Simulation summary

[DFT-r2SCAN] TiWIr6 (No. 123): electric field gradient (EFG) V_zz at titanium nuclei = -0.20 ×10²¹ V/m², asymmetry parameter of the electric field gradient at Ti = 0.00, Ti quadrupolar coupling constant C_Q (absolute value) = 1.18 MHz, max. NQR freq. (Ti) = 0.253 MHz, electric field gradient (EFG) V_zz at tungsten nuclei = 1.44 ×10²¹ V/m², asymmetry parameter of the electric field gradient at W = 0.00
[r2SCAN+rVV10 and r2SCAN] HfZr3S8 (R-3m): dimensionless Fröhlich coupling strength for electrons = 1.34, binding energy of the electron polaron = 51 meV, effective mass of the electron polaron = 0.68 mₑ, valence-band Fröhlich constant = 1.78, hole-polaron binding energy E_b = 71 meV, hole polaron effective mass = 1.4 mₑ
[DFT-PBEsol] SiO2 (silica) (No. 20), +3% uniaxial deformation along [001]: lowest optical phonon frequency at Γ (imaginary shown as negative) = -26.03 cm^-1, mean high-frequency relative permittivity = 2.192, static refractive index n(0) averaged over directions = 1.481; vs experiment: unstrained SiO2 (amorphous): refractive index 1.46 (infrared); unstrained SiO2 (phase not stated): electronic permittivity 2.37
[r2SCAN with HSE06 band edges] Zn8Se7S (No. 216), Se-on-Zn antisite defect (Se(Zn)), crystallographic site 16e at (0.62, 0.62, 0.62), synthesis conditions most favoring the defect (remark: further charges may be stable): formation energy at the VBM for charge state +2 = 1.12 eV, formation energy at the VBM for charge state +1 = 1.19 eV, formation energy at the VBM for charge state 0 = 1.67 eV, formation energy at the VBM for charge state -1 = 3.56 eV, formation energy at the VBM for charge state -2 = 5.34 eV
[r2SCAN+rVV10] Sr3Al2P4 (C2/c): magnetic moment = 0.00 Bohr magnetons per atom
[DFT-HSE06] LiCoC4O4 (No. 215), under 4 GPa pressure: atomic volume = 15.8 Å^3/atom
[DFT-r2SCAN] Ti3ZnO (No. 63), (130) face: work function Φ = 3.86 eV
[r2SCAN+rVV10] Tl4ZrS4 (No. 2): electron band mass = 0.85 mₑ
[r2SCAN+rVV10] Sn4As3 (No. 166): density of states at the Fermi energy including spin-orbit interaction = 0.26 per eV per atom
[DFT-r2SCAN] YbNiIn4 (No. 63): free-carrier plasma energy without interband screening = 4.47 eV, minimum principal-axis bare plasma energy ħω_p,min = 3.50 eV, energy of the lowest plasmon mode = 12.07 eV, localised surface plasmon Q factor (−ε_1/ε_2) for 633 nm light = 0.34, opaque-surface solar absorptance α_sol = 33 %, T_vis of a 10 nm film = 18 %
[DFT-r2SCAN] CdSbO2I (No. 11): electron band mass = 0.48 mₑ
[DFT-r2SCAN] Rb2TbYO4 (No. 164): closest Tb–O contact distance = 2.32 Å, closest Y–O contact distance = 2.32 Å, closest Rb–O contact distance = 2.91 Å
[DFT-HSE06] RbIrHCl6 (No. 6): max. abs. magnetic moment per Ir atom (within atomic spheres) = 0.56 Bohr magnetons
[SevenNet-l3i5 (machine-learned potential)] RuCrP2 (Pmc21): E_f = -0.61 eV per atom
[TPSS] Al3BN2P2 (No. 115) (remark: doubtful): electron band mass = 0.37 mₑ
[DFT-r2SCAN] Ni2IrZn8 (C2/m): density of states at the Fermi energy including spin-orbit interaction = 0.27 per eV per atom, atomization energy per atom with SOC = 2.68 eV per atom
[SevenNet-0 (machine-learned potential)] Ga2Al2B3N7 (Imm2) (remark: without LO-TO splitting): highest Γ-point phonon frequency = 1093 cm^-1
[r2SCAN + SOC] AuAlTe2 (No. 49): undoped Seebeck coefficient at 600 K = -201 uV/K, undoped Seebeck coefficient at 900 K = -131 uV/K
[DFT-r2SCAN] Sc4NiZn2Ga (No. 166): absorptive part ε_2 of the interband dielectric function averaged from 800 to 2500 nm = 19
[r2SCANh, of the electrons alone, at long wavelengths] dolomite-type BaTi(BO3)2 (R-3): double refraction = 0.200, refractive index (RI) = 1.904
[DFT-r2SCAN] Ba2Cu3Au (Fmmm): C44 = 21.1 GPa, C55 = 22.6 GPa, C66 = 23.1 GPa
[r2SCAN+rVV10] Rb2PuZrTe4 (No. 10): calculated energy band gap = 0.00 eV
[DFT-r2SCAN] Mn2Co6C (No. 225): saturation magnetization = 1.72 T, spin polarisation at the Fermi level = -42 %
[optB88-vdW] Nb4H3Se2S6 (No. 194): ρ_calc = 4.83 g/cm3, energy relative to competing phases = 5 meV atom⁻¹, N(E_F) = 0.37 per eV per atom
[r2SCAN+D3(BJ)] AuSeCl (P-1): a = 5.486 Å, length of lattice vector b = 5.658 Å, c-axis lattice parameter = 5.897 Å, ρ_calc = 6.545 g/cm3, mean nearest-neighbour distance = 2.352 Å, mean Cl NN distance = 2.308 Å
[DFT-r2SCAN] BaIr2SnSb (No. 11), 121Sb Mössbauer spectrum: antimony isomer shift referenced to InSb = 1.77 mm/s, e²qQ for Sb = -3.66 mm/s, electric field gradient (EFG) V_zz at antimony nuclei = 8.35 ×10²¹ V/m², asymmetry parameter of the electric field gradient at Sb = 0.30
[r2SCAN+U] K6CoF8 (No. 166): opposite-spin valence band edge below the VBM = 0.89 eV, width of the fully spin-polarized energy window above the CBM = 0.07 eV
[r2SCAN with HSE06 band edges] Ca5Ge3 on top of Si(111): barrier height Φ_Bn = 0.709 eV, barrier height Φ_Bp = 0.410 eV
[DFT-r2SCAN] Mn3Pd12Sb (No. 123): Sb 5p electron count per atom (filled states) = 3.0, centre of gravity of the occupied Sb 5p states with respect to the Fermi energy = -4.91 eV
[DFT-r2SCAN] IrSn2 (No. 64): calculated E_g (with SOC) = 0.00 eV; vs experiment: IrSn2 (Fm-3m): band gap 0 eV (a metal, no gap)
[DFT-HSE06] BaPt4Si4 (No. 87) (remark: doubtful: it includes the strain energy of another functional's geometry): E_f = -0.97 eV per atom
[DFT-r2SCAN] La3CoAlS7 (P63): magnetic moment = 0.00 Bohr magnetons per atom